First-principles data

Within r²SCAN+U, Mn3O4 (I41/amd) is found to have a magnetization of 0.00 T and a lowest energy among non-FM spin configurations, referenced to FM of -44 meV per magnetic atom. Measurements on it find a saturation magnetisation of 0.274 T (body-centred tetragonal, 0 K).